First-principles data

| Formula | Space group | Functional | Remark | Result |
|---|---|---|---|---|
| tetragonal As4BeCdSi2 | I-4 | evGW0 from r2SCAN | - | Eg^dir (evGW₀) 2.10 eV |
| tetragonal Hf3MgPt2 | P4/mmm | r2SCAN | - | mean density of states in a window of roughly ±0.2 eV centred on EF 0.715 states/eV per atom; VRH shear modulus G 44.10 GPa; Hill-averaged Young's modulus 119.8 GPa; c11 198.2 GPa; c12 139.6 GPa; c13 107.1 GPa |
| hexagonal AlC2Mo2Ti | P6_3/mmc | HISS | - | cell volume per atom 12 Å³ per atom |
| rhombohedral InPrTe2 | R-3m | HSE06 | 4f levels left out | calculated minimum direct band gap 1.14 eV |